Calculated properties

compound  space group  system  method  cleavage energy [J/m²]
ZrBrCl  No. 11  isolated sheet, 2 layers  rVV10  0.3
RhSeI  No. 11  isolated sheet, 1 layer  HSE06+D3  0.2
Sc$_{2}$Se$_{3}$  No. 164  isolated sheet, 1 layer  SCAN+rVV10  0.2
WSTe  No. 51  isolated sheet, 3 layers  HSE06+D3  0.4